[r2SCAN] CrGe2 in P6222, #180: cell volume = 138.1 Å³, number of formula units Z = 3, volume per atom = 15.34 Å³
[PET-OMat-S (machine-learned potential)] Y3Co4As4 in Immm: cell volume = 375.5 Å³, number of formula units Z = 2, volume per atom = 17.07 Å³
[PET-OMat-S (machine-learned potential)] PdNi9Al2 in P4/mmm: cell volume = 137.8 Å³, number of formula units Z = 1
[r2SCAN] HfSc4N5 in Immm, #71: cell volume (Z = 2) = 227.8 Å³, volume per atom = 11.39 Å³
[PBE] HfCs4Se4 in P-421c, #114: cell volume = 809.5 Å³, number of atoms in the cell = 18
[revPBE+D3(BJ)] CuPt-ordered In2AsSb in R3m, #160: cell volume (hexagonal axes) = 376.8 Å³, number of formula units Z = 3
[SevenNet-0 (machine-learned potential)] HgPb2SnSeTe3 in Pm, #6: cell volume = 265.6 Å³, number of formula units Z = 1
[PBEsol+D3(BJ)] AlMgBF8 in Cm, #8: cell volume (Z = 2) = 264.2 Å³
[r2SCAN] SrGeS2 in P21: cell volume (Z = 4) = 387.0 Å³, volume per atom = 24.19 Å³
[PBEsol] AlGaCaS4 in Cmcm, #63: cell volume (Z = 4) = 626.4 Å³, volume per atom = 22.37 Å³
[r²SCAN+rVV10] Y7ScIn4N12 in I4/mmm: cell volume (Z = 2) = 657.5 Å³
[HSE06] Zn2CaO3 in Cmc21, #36: cell volume (24 atoms) = 322.6 Å³
[r2SCAN] ZnCu2Si in R-3m, #166: cell volume (hexagonal axes, 12 atoms) = 148.9 Å³
[PBE] SiP2O7 in P63/m: cell volume (20 atoms) = 240.8 Å³
[r2SCAN] AlOsO4 in P21/c, #14 (remark: doubtful): cell volume (12 atoms) = 118.0 Å³
[r2SCAN] Li2MnN2 in Ibam: cell volume = 200.2 Å³, number of atoms in the cell = 20